amorphous In66Sn34 oxide
functional: r2SCAN+rVV10
remark: a learned potential made the glass
vibrational entropy at 300 K: 2.60 k_B per atom
E_ZPE: 63.1 meV per atom

a-SnGaZrOx (Sn:Ga:Zr = 73:21:6)
functional: r2SCAN+rVV10
remark: a learned potential made the glass
vibrational entropy at 300 K: 2.32 k_B per atom
E_ZPE: 69.5 meV per atom

amorphous silicon strontium oxide (Sr/(Si+Sr) = 0.07)
functional: r2SCAN+rVV10
remark: a learned potential made the glass; the cells have voids
vibrational entropy at 300 K: 1.77 k_B per atom
E_ZPE: 102 meV per atom

a-Si–Se (9 at.% Si and 91 at.% Se)
functional: r2SCAN+rVV10
remark: a learned potential made the glass
vibrational entropy at 300 K: 5.10 k_B per atom
E_ZPE: 28.2 meV per atom

amorphous Hf64Zr24Mg12 oxide
functional: r2SCAN+rVV10
remark: a learned potential made the glass
vibrational entropy at 300 K: 2.36 k_B per atom
E_ZPE: 68.0 meV per atom

W–Hf–Ni metallic glass (51 at.% W, 39 at.% Hf and 10 at.% Ni)
functional: DFT-r2SCAN
remark: a learned potential made the glass; some cells are partly ordered
vibrational entropy at 300 K: 4.79 k_B per atom
E_ZPE: 24.0 meV per atom

a-Si-Zr-O-N (cation ratio Si:Zr = 94:6, N/(N+O) = 0.93)
functional: r2SCAN+rVV10
remark: a learned potential made the glass
vibrational entropy at 300 K: 1.24 k_B per atom
E_ZPE: 110 meV per atom

amorphous Ti84Zr16 oxide
functional: r2SCAN+rVV10
remark: a learned potential made the glass
vibrational entropy at 300 K: 2.06 k_B per atom
E_ZPE: 73.9 meV per atom

a-SiN (atomic ratio Si:N = 73:27, mass density 2.443 g cm⁻³)
functional: r2SCAN+rVV10
remark: a learned potential made the glass
vibrational entropy at 300 K: 1.91 k_B per atom
E_ZPE: 80.2 meV per atom

amorphous Si40Al31Ti19B10 oxide
functional: r2SCAN+rVV10
remark: a learned potential made the glass
vibrational entropy at 300 K: 1.74 k_B per atom
E_ZPE: 97.2 meV per atom

amorphous Zr58Pb37Ba5 oxide
functional: r2SCAN+rVV10
remark: a learned potential made the glass
vibrational entropy at 300 K: 2.98 k_B per atom
E_ZPE: 57.2 meV per atom

amorphous Hf67Sr33 oxide
functional: r2SCAN+rVV10
remark: a learned potential made the glass
vibrational entropy at 300 K: 2.72 k_B per atom
E_ZPE: 61.4 meV per atom

amorphous Zr50Hf25Y25 oxide
functional: r2SCAN+rVV10
remark: a learned potential made the glass
vibrational entropy at 300 K: 2.38 k_B per atom
E_ZPE: 66.0 meV per atom

a-Ge–Sb–Te (36 at.% Ge, 31 at.% Sb and 33 at.% Te)
functional: r2SCAN+rVV10
remark: a learned potential made the glass
vibrational entropy at 300 K: 5.45 k_B per atom
E_ZPE: 21.3 meV per atom

a-SiMgOx (Si:Mg = 65:35)
functional: r2SCAN+rVV10
remark: a learned potential made the glass
vibrational entropy at 300 K: 1.77 k_B per atom
E_ZPE: 95.8 meV per atom

a-ZrTaTiAlOx (Zr:Ta:Ti:Al = 50:19:17:14)
functional: r2SCAN+rVV10
remark: a learned potential made the glass
vibrational entropy at 300 K: 2.18 k_B per atom
E_ZPE: 73.0 meV per atom

Fe–Co–B metallic glass (63 at.% Fe, 19 at.% Co and 18 at.% B)
functional: DFT-r2SCAN
remark: a learned potential made the glass
vibrational entropy at 300 K: 3.05 k_B per atom
E_ZPE: 47.3 meV per atom

amorphous Al51Si49 oxynitride with 43% N
functional: r2SCAN+rVV10
remark: a learned potential made the glass
vibrational entropy at 300 K: 1.44 k_B per atom
E_ZPE: 101 meV per atom

a-Si-La-O-N (cation ratio Si:La = 94:6, N/(N+O) = 0.35)
functional: r2SCAN+rVV10
remark: a learned potential made the glass
vibrational entropy at 300 K: 1.55 k_B per atom
E_ZPE: 105 meV per atom

Zr–Ca metallic glass (54 at.% Zr and 46 at.% Ca)
functional: DFT-r2SCAN
remark: a learned potential made the glass; the alloy has partly unmixed
vibrational entropy at 300 K: 4.99 k_B per atom
E_ZPE: 22.6 meV per atom

a-Si-B-O-N (cation ratio Si:B = 83:17, N/(N+O) = 0.26)
functional: r2SCAN+rVV10
remark: a learned potential made the glass
vibrational entropy at 300 K: 1.47 k_B per atom
E_ZPE: 111 meV per atom

a-Si3C2 (mass density 2.266 g cm⁻³)
functional: r2SCAN+rVV10
remark: a learned potential made the glass
vibrational entropy at 300 K: 1.62 k_B per atom
E_ZPE: 87.1 meV per atom

a-Si–As–Sb–Se (9 at.% Si, 44 at.% As, 17 at.% Sb and 30 at.% Se)
functional: r2SCAN+rVV10
remark: a learned potential made the glass
vibrational entropy at 300 K: 4.73 k_B per atom
E_ZPE: 29.0 meV per atom

a-SiAlBOx (Si:Al:B = 52:35:13)
functional: r2SCAN+rVV10
remark: a learned potential made the glass
vibrational entropy at 300 K: 1.67 k_B per atom
E_ZPE: 103 meV per atom

a-HfAlZrOx (Hf:Al:Zr = 48:40:12)
functional: r2SCAN+rVV10
remark: a learned potential made the glass
vibrational entropy at 300 K: 2.09 k_B per atom
E_ZPE: 76.0 meV per atom

amorphous Ge25Sb9Se61Te5
functional: r2SCAN+rVV10
remark: a learned potential made the glass
vibrational entropy at 300 K: 4.96 k_B per atom
E_ZPE: 26.8 meV per atom

a-Sn-Zn-O (cation ratio Sn:Zn = 73:27)
functional: r2SCAN+rVV10
remark: a learned potential made the glass
vibrational entropy at 300 K: 2.45 k_B per atom
E_ZPE: 66.6 meV per atom

a-Ge–Te–Se (50 at.% Ge, 33 at.% Te and 17 at.% Se)
functional: r2SCAN+rVV10
remark: a learned potential made the glass
vibrational entropy at 300 K: 5.23 k_B per atom
E_ZPE: 22.8 meV per atom

a-Si-Al-O-N (cation ratio Si:Al = 69:31, N/(N+O) = 0.4)
functional: r2SCAN+rVV10
remark: a learned potential made the glass
vibrational entropy at 300 K: 1.43 k_B per atom
E_ZPE: 104 meV per atom

a-LaHfAlOx (La:Hf:Al = 40:33:27)
functional: r2SCAN+rVV10
remark: a learned potential made the glass
vibrational entropy at 300 K: 2.54 k_B per atom
E_ZPE: 66.3 meV per atom

a-Sb–Te–Se–S (24 at.% Sb, 28 at.% Te, 28 at.% Se and 20 at.% S)
functional: r2SCAN+rVV10
remark: a learned potential made the glass
vibrational entropy at 300 K: 5.35 k_B per atom
E_ZPE: 23.4 meV per atom

a-HfAlTaOx (Hf:Al:Ta = 46:29:25)
functional: r2SCAN+rVV10
remark: a learned potential made the glass
vibrational entropy at 300 K: 2.23 k_B per atom
E_ZPE: 74.9 meV per atom